formula & space group & system & functional & remark & result \\
\hline
TiV$_{2}$Mo & Fm-3m, #225 & - & r2SCAN+SOC & - & density of states within about 0.2 eV of the Fermi level 1.726 states/eV per atom; mean Fermi velocity 3.631 10⁵ m/s \\
Sr2Ti2Sb2OF2 & I4/mmm & - & r2SCAN & - & density of states within about 0.2 eV of the Fermi level 0.391 states/eV per atom \\
BaNi$_{2}$As$_{2}$ & P-3m1, #164 & - & WC & - & density of states within about 0.2 eV of the Fermi level 0.624 states/eV per atom \\
PtAl4Ga & P4/mmm & - & BEEF-vdW & - & density of states within about 0.2 eV of the Fermi level 0.264 states/eV per atom \\
Pd$_{2}$NiSi$_{4}$ & C2/m, #12 & uniaxial ε_[100] = +1.6%, ε$_{⊥}$ = 0 & PBEsol & doubtful: it relaxed to a cell whose proportions differ from the given one's by over 8% & density of states within about 0.2 eV of the Fermi level 0.338 states/eV per atom; energy relative to the unstrained cell 2.286 meV/atom; uniaxial stress, positive in tension 3.024 GPa \\
AuPbAs & P3m1, #156 & lattice parameters set to AuSbAs values & r2SCAN+SOC & - & density of states within about 0.2 eV of the Fermi level 0.459 states/eV per atom \\
CaAlSi & I4$_{1}$md, #109 & - & MVS & - & density of states within about 0.2 eV of the Fermi level 0.304 states/eV per atom \\
WVS4 & R3m & - & r2SCAN+D3(BJ) & - & density of states within about 0.2 eV of the Fermi level 0.174 states/eV per atom; spin polarisation near the Fermi level -70.90 %; largest spin moment on one atom 0.983 μB \\